formula & symmetry & functional & result \\
\hline
Cr$_{2}$GdCsO$_{8}$ & P-3m1, No. 164 & r2SCAN & cell volume (12 atoms) 240.8 Å³; volume per atom 20.07 Å³ \\
VTi$_{2}$O$_{5}$ & C2/c, No. 15 & r²SCAN+U & volume of the unit cell 342.4 Å³; number of formula units Z 4 \\
Ce$_{2}$SbBi & R-3m, No. 166 & PET-OMat-S (machine-learned potential) & unit cell volume (hexagonal axes) 420.7 Å³; number of atoms in the cell 12 \\
NaGe3P3 & Pmc21 & r²SCAN+D4 & cell volume (14 atoms) 312.8 Å³ \\
ZnAg$_{2}$Sb & P4/nmm, No. 129 & r²SCAN+rVV10 & cell volume V (48 atoms) 922.6 Å³; volume per atom 19.22 Å³ \\
NiPtCo & P3m1, No. 156 & SevenNet-l3i5 (machine-learned potential) & unit cell volume 39.12 Å³; number of formula units Z 1 \\
hafnium(IV) sulfide & R-3m, No. 166 & r2SCAN & unit cell volume (hexagonal axes) 217.2 Å³; number of formula units Z 3 \\
plumbous chloride & Fm-3m, No. 225 & r2SCAN & cell volume V 343.8 Å³; number of atoms in the cell 12; volume per atom 28.65 Å³ \\
Hg$_{2}$Cd$_{2}$Se$_{3}$Te & R3m, No. 160 & PBEsol & unit cell volume (hexagonal axes) 717.8 Å³; number of formula units Z 3 \\
diamond cubic elemental silicon & - & rev-vdW-DF2 & unit cell volume 162.5 Å³; number of atoms in the cell 8 \\
B1 rubidium hydride & - & WC & cell volume V (Z = 4) 209.2 Å³ \\
Ti3Ru3Ir2PtSn3 & Imm2 & HSE06 & unit cell volume 371.9 Å³; number of atoms in the cell 24; volume per atom 15.50 Å³ \\
GdRuBe4 & P-6m2 & r2SCAN & unit cell volume (Z = 1) 78.84 Å³ \\
Pd$_{5}$Te$_{2}$ & C2/m, No. 12 & r2SCAN & unit-cell volume 490.3 Å³; number of formula units Z 4 \\
V$_{3}$BN & Cmcm, No. 63 & r2SCAN & cell volume (20 atoms) 196.0 Å³; volume per atom 9.800 Å³ \\
tetragonal lithium indate & - & r²SCANh & unit cell volume 172.6 Å³; number of atoms in the cell 16 \\
beta-dirubidium carbonate & Pnma, No. 62 & r2SCAN & cell volume V 444.5 Å³; number of atoms in the cell 24 \\
TlRu$_{2}$Mn$_{4}$Te$_{2}$ & P4/mmm, No. 123 & r2SCAN & unit cell volume (9 atoms) 183.2 Å³ \\
Al$_{3}$Na$_{4}$Ge$_{3}$HO$_{12}$ & P-43n, No. 218 & r2SCAN & cell volume (46 atoms) 701.5 Å³ \\
VNi2Pd4Pt3 & P2/m & r2SCAN & volume of the conventional unit cell 140.8 Å³; number of atoms in the cell 10 \\
platinum monoboride & P6$_{3}$/mmc, No. 194 & HSE06 & cell volume 43.51 Å³; number of formula units Z 2; volume per atom 10.88 Å³ \\
ScZrN2 & P42/mmc & r2SCAN & volume of the conventional unit cell (16 atoms) 187.0 Å³ \\
MoWFe2As4 & Pm & r2SCAN & conventional cell volume 124.2 Å³; number of formula units Z 1; volume per atom 15.53 Å³ \\
Nb$_{2}$Fe$_{2}$O$_{7}$ & C2/m, No. 12 & PBEsol & volume of the unit cell (22 atoms) 288.7 Å³ \\
NiCo$_{3}$Ru$_{4}$ & P4/mmm, No. 123 & PBE & unit cell volume 100.0 Å³; number of formula units Z 1 \\
ordered LaZnAs$_{0.75}$P$_{0.25}$ & Imm2, No. 44 & PBEsol & volume of the conventional unit cell (24 atoms) 511.5 Å³; volume per atom 21.31 Å³ \\
Ba2TiO3F & P4/nmm & r²SCAN+U & unit-cell volume (Z = 2) 226.5 Å³ \\
Ta$_{2}$O$_{7}$Te & C2, No. 5 & r²SCAN+D4 & unit-cell volume (Z = 4) 528.0 Å³ \\
SnZn$_{11}$Te$_{8}$Se$_{4}$ & P1, No. 1 & r²SCAN+rVV10 & unit cell volume (Z = 1) 642.5 Å³ \\
ScRuZn2 & Fm-3m & SevenNet-0 (machine-learned potential) & unit-cell volume 250.6 Å³; number of formula units Z 4; volume per atom 15.66 Å³ \\
InRh$_{6}$Hf$_{5}$ & Immm, No. 71 & r2SCAN & unit cell volume 411.1 Å³; number of atoms in the cell 24 \\
Sn$_{2}$BaO$_{3}$ & P4/nmm, No. 129 & LDA & unit-cell volume (Z = 2) 246.6 Å³ \\